{"compound": "YMg5In6", "space_group": "Immm", "method": "DFT-r2SCAN", "Im ε_inter at ħω = 0.5 eV": 109, "Im ε_inter at ħω = 0.75 eV": 69, "Im ε_inter at ħω = 1 eV": 52, "Im ε_inter at ħω = 1.25 eV": 44, "Im ε_inter at ħω = 1.5 eV": 30, "Im ε_inter at ħω = 2 eV": 21}
{"compound": "GdRh4Cd", "space_group": "F-43m", "method": "DFT-r2SCAN", "Im ε_inter at ħω = 0.5 eV": 110, "Im ε_inter at ħω = 0.75 eV": 81, "Im ε_inter at ħω = 1 eV": 59, "Im ε_inter at ħω = 1.25 eV": 42, "Im ε_inter at ħω = 1.5 eV": 30, "Im ε_inter at ħω = 2 eV": 23}
{"compound": "D022 HfAl3", "method": "DFT-r2SCAN", "Im ε_inter at ħω = 0.5 eV": 15, "Im ε_inter at ħω = 0.75 eV": 20, "Im ε_inter at ħω = 1 eV": 15, "Im ε_inter at ħω = 1.25 eV": 12, "Im ε_inter at ħω = 1.5 eV": 14, "Im ε_inter at ħω = 2 eV": 21}
{"compound": "CaLaCuGa", "space_group": "F-43m, No. 216", "method": "DFT-r2SCAN", "Im ε_inter at ħω = 0.5 eV": 23, "Im ε_inter at ħω = 0.75 eV": 30, "Im ε_inter at ħω = 1 eV": 28, "Im ε_inter at ħω = 1.25 eV": 19, "Im ε_inter at ħω = 1.5 eV": 14, "Im ε_inter at ħω = 2 eV": 21}
{"compound": "HfNbSi", "space_group": "I4/mmm", "method": "DFT-r2SCAN", "Im ε_inter at ħω = 0.5 eV": 41, "Im ε_inter at ħω = 0.75 eV": 34, "Im ε_inter at ħω = 1 eV": 34, "Im ε_inter at ħω = 1.25 eV": 30, "Im ε_inter at ħω = 1.5 eV": 28, "Im ε_inter at ħω = 2 eV": 24}
{"compound": "HfZrPd2Cu2Al2", "space_group": "P-4m2", "method": "DFT-r2SCAN", "Im ε_inter at ħω = 3 eV": 9.7, "Im ε_inter at ħω = 5 eV": 13}
{"compound": "Sc4GeS3", "space_group": "I4/mmm, No. 139", "method": "DFT-r2SCAN", "Im ε_inter at ħω = 3 eV": 7.8, "Im ε_inter at ħω = 5 eV": 5.8}
{"compound": "Sr3MgIr8", "space_group": "R3m, No. 160", "method": "DFT-r2SCAN", "Im ε_inter at ħω = 0.5 eV": 67, "Im ε_inter at ħω = 0.75 eV": 57, "Im ε_inter at ħω = 1 eV": 53, "Im ε_inter at ħω = 1.25 eV": 53, "Im ε_inter at ħω = 1.5 eV": 60, "Im ε_inter at ħω = 2 eV": 31}